Calculated properties

r2SCAN meta-GGA run on Ca(AsF6)F in P-1, #2 finished: principal component of the electric field gradient at the calcium site = 2.88 ×10²¹ V/m², (V_xx − V_yy)/V_zz at the Ca site = 0.29, modulus of the calcium nuclear quadrupole coupling e²Qq/h = 2.84 MHz, highest ν_NQR(Ca) = 0.603 MHz, principal component of the electric field gradient at the arsenic site = -5.76 ×10²¹ V/m², (V_xx − V_yy)/V_zz at the As site = 0.17
r2SCAN meta-GGA run on ScFeNiSi2 in I-4m2, #119 finished: principal component of the electric field gradient at the nickel site = 1.04 ×10²¹ V/m², (V_xx − V_yy)/V_zz at the Ni site = 0.54, modulus of the nickel nuclear quadrupole coupling e²Qq/h = 4.05 MHz, highest ν_NQR(Ni) = 2.12 MHz, principal component of the electric field gradient at the silicon site = -1.61 ×10²¹ V/m², (V_xx − V_yy)/V_zz at the Si site = 0.63
r2SCAN meta-GGA run on Mg2VNi3Bi3 in Cc finished: principal component of the electric field gradient at the vanadium site = -0.79 ×10²¹ V/m², (V_xx − V_yy)/V_zz at the V site = 0.19, modulus of the vanadium nuclear quadrupole coupling e²Qq/h = 0.999 MHz, highest ν_NQR(V) = 0.213 MHz
r2SCAN+rVV10 run on C5HN9O4 in P21/c, #14 finished: principal component of the electric field gradient at the hydrogen site = 2.17 ×10²¹ V/m², (V_xx − V_yy)/V_zz at the H site = 0.23, modulus of the hydrogen nuclear quadrupole coupling e²Qq/h = 0.150 MHz, highest ν_NQR(H) = 0.121 MHz
r2SCAN meta-GGA run on La6NiRhIn2 in P-1, #2 finished: principal component of the electric field gradient at the nickel site = -10.2 ×10²¹ V/m², (V_xx − V_yy)/V_zz at the Ni site = 0.31, modulus of the nickel nuclear quadrupole coupling e²Qq/h = 39.9 MHz, highest ν_NQR(Ni) = 20.3 MHz, principal component of the electric field gradient at the rhodium site = 2.68 ×10²¹ V/m², (V_xx − V_yy)/V_zz at the Rh site = 0.32
r2SCAN+rVV10 run on KBSe4 in C2/c, #15 finished: principal component of the electric field gradient at the potassium site = 0.88 ×10²¹ V/m², (V_xx − V_yy)/V_zz at the K site = 0.28, modulus of the potassium nuclear quadrupole coupling e²Qq/h = 1.28 MHz, highest ν_NQR(K) = 0.647 MHz, principal component of the electric field gradient at the boron site = 0.29 ×10²¹ V/m², (V_xx − V_yy)/V_zz at the B site = 0.23
r2SCAN+rVV10 run on AgCrO4 in P21/c, #14 finished: principal component of the electric field gradient at the silver site = -10.0 ×10²¹ V/m², (V_xx − V_yy)/V_zz at the Ag site = 0.87, principal component of the electric field gradient at the chromium site = -2.05 ×10²¹ V/m², (V_xx − V_yy)/V_zz at the Cr site = 0.77, modulus of the chromium nuclear quadrupole coupling e²Qq/h = 7.44 MHz, highest ν_NQR(Cr) = 4.07 MHz
r2SCAN meta-GGA run on VCrRhPt in I-4m2, #119 finished: principal component of the electric field gradient at the vanadium site = 2.73 ×10²¹ V/m², (V_xx − V_yy)/V_zz at the V site = 0.00, modulus of the vanadium nuclear quadrupole coupling e²Qq/h = 3.43 MHz, highest ν_NQR(V) = 0.735 MHz, principal component of the electric field gradient at the chromium site = -1.60 ×10²¹ V/m², (V_xx − V_yy)/V_zz at the Cr site = 0.00
r2SCAN+rVV10 run on AgBi4S7 in Cm finished: principal component of the electric field gradient at the silver site = -4.71 ×10²¹ V/m², (V_xx − V_yy)/V_zz at the Ag site = 0.22
r2SCAN meta-GGA run on La4PtAl in P21/m, #11 finished: principal component of the electric field gradient at the aluminum site = 0.64 ×10²¹ V/m², (V_xx − V_yy)/V_zz at the Al site = 0.62, modulus of the aluminum nuclear quadrupole coupling e²Qq/h = 2.28 MHz, highest ν_NQR(Al) = 0.643 MHz
r2SCAN meta-GGA run on VWCr in I4mm, #107 finished: principal component of the electric field gradient at the chromium site = -0.33 ×10²¹ V/m², (V_xx − V_yy)/V_zz at the Cr site = 0.00, modulus of the chromium nuclear quadrupole coupling e²Qq/h = 1.19 MHz, highest ν_NQR(Cr) = 0.596 MHz
r2SCAN meta-GGA run on CaSnRuO6 in P-31c finished: principal component of the electric field gradient at the calcium site = -0.16 ×10²¹ V/m², (V_xx − V_yy)/V_zz at the Ca site = 0.00, modulus of the calcium nuclear quadrupole coupling e²Qq/h = 0.154 MHz, highest ν_NQR(Ca) = 0.033 MHz, principal component of the electric field gradient at the tin site = 5.15 ×10²¹ V/m², (V_xx − V_yy)/V_zz at the Sn site = 0.00